DFT results

When HfNbSe3Te (Pm) is calculated with rVV10, the cell volume (Z = 2) is 304.2 Å³ and the volume per atom is 25.35 Å³.
When BaCu2Rh3 (P6/mmm) is calculated with HSEsol, the volume of the unit cell is 100.4 Å³ and the number of atoms in the cell is 6.
When CaRuSi2 (P4/mmm) is calculated with SCAN, the cell volume (4 atoms) is 64.03 Å³.
When Au2Al3Ge (Pn-3m) is calculated with r2SCAN, the unit cell volume (12 atoms) is 220.9 Å³.